Calculated properties

Within RPBE, TaOs2 (#141) (compare: mixture) is found to have a V0 (RPBE) of 15.75 Å³/atom and an E_form (GGA-RPBE) of -0.196 eV/atom.